Simulation summary

With PET-OMAD-S (machine-learned potential), we obtain for TaMo3 (P4/nmm) a cell volume (Z = 2) of 126.7 Å³. With r²SCAN, we obtain for BaHf6N9 (R-3) a unit cell volume (hexagonal axes) of 754.6 Å³ and a number of atoms in the cell of 48.